Computed values

At the r2SCAN level, La2Pt2Ag (P4/mbm) shows a reflectance (λ = 450 nm) of 44 %, a reflectance (λ = 550 nm) of 40 %, a reflectance (λ = 633 nm) of 47 % and a reflectance (λ = 650 nm) of 50 %.
At the r2SCAN level, La4Ni2Ga5 (P2/m) shows a reflectance (λ = 450 nm) of 54 %, a reflectance (λ = 550 nm) of 57 %, a reflectance (λ = 633 nm) of 56 % and a reflectance (λ = 650 nm) of 56 %.
According to r2SCAN, NbPd6Al (P4/mmm) has a reflectance (λ = 450 nm) of 63 %, a reflectance (λ = 550 nm) of 66 %, a reflectance (λ = 633 nm) of 59 % and a reflectance (λ = 650 nm) of 59 %.
At the r2SCAN level, Ca4ZnTa3N8 (R-3m) shows a reflectance (λ = 450 nm) of 30 %, a reflectance (λ = 550 nm) of 25 %, a reflectance (λ = 633 nm) of 20 % and a reflectance (λ = 650 nm) of 20 %.
According to r2SCAN, Ir3In7 (Im-3m) has a reflectance (λ = 450 nm) of 44 %, a reflectance (λ = 550 nm) of 37 %, a reflectance (λ = 633 nm) of 39 % and a reflectance (λ = 650 nm) of 38 %.
According to r2SCAN, Mg4Al3 (P6_3/m) has a reflectance (λ = 450 nm) of 88 %, a reflectance (λ = 550 nm) of 88 %, a reflectance (λ = 633 nm) of 88 % and a reflectance (λ = 650 nm) of 89 %.
According to r²SCAN+rVV10, Y2GaBi (Cmcm) has a reflectance (λ = 450 nm) of 40 %, a reflectance (λ = 550 nm) of 44 %, a reflectance (λ = 633 nm) of 45 % and a reflectance (λ = 650 nm) of 44 %.
At the r2SCAN level, VW2Al (Ama2) shows a reflectance (λ = 450 nm) of 56 %, a reflectance (λ = 550 nm) of 56 %, a reflectance (λ = 633 nm) of 57 % and a reflectance (λ = 650 nm) of 58 %.
At the r2SCAN level, AgGa11Sn (C2/m) shows a reflectance (λ = 450 nm) of 88 %, a reflectance (λ = 550 nm) of 88 %, a reflectance (λ = 633 nm) of 88 % and a reflectance (λ = 650 nm) of 88 %.
According to r2SCAN, TaNiPtZn (F-43m) has a reflectance (λ = 450 nm) of 47 %, a reflectance (λ = 550 nm) of 55 %, a reflectance (λ = 633 nm) of 51 % and a reflectance (λ = 650 nm) of 50 %.
According to r2SCAN, Ag2Au (C2/m) has a reflectance (λ = 450 nm) of 52 %, a reflectance (λ = 550 nm) of 87 %, a reflectance (λ = 633 nm) of 90 % and a reflectance (λ = 650 nm) of 90 %.
According to r2SCAN, Ti2Pt9Au (P4/mmm) has a reflectance (λ = 450 nm) of 67 %, a reflectance (λ = 550 nm) of 64 %, a reflectance (λ = 633 nm) of 64 % and a reflectance (λ = 650 nm) of 64 %.
According to r2SCAN, ErTl3 (Pm-3m) has a reflectance (λ = 450 nm) of 65 %, a reflectance (λ = 550 nm) of 73 %, a reflectance (λ = 633 nm) of 78 % and a reflectance (λ = 650 nm) of 78 %.
At the r2SCAN level, Ti3BBi (P63/mmc) shows a reflectance (λ = 450 nm) of 46 %, a reflectance (λ = 550 nm) of 41 %, a reflectance (λ = 633 nm) of 49 % and a reflectance (λ = 650 nm) of 50 %.
At the r2SCAN level, SrCu2Zn4 (I4/mmm) shows a reflectance (λ = 450 nm) of 53 %, a reflectance (λ = 550 nm) of 53 %, a reflectance (λ = 633 nm) of 56 % and a reflectance (λ = 650 nm) of 57 %.
According to r2SCAN, ScCuIn (P-6m2) has a reflectance (λ = 450 nm) of 38 %, a reflectance (λ = 550 nm) of 44 %, a reflectance (λ = 633 nm) of 56 % and a reflectance (λ = 650 nm) of 58 %.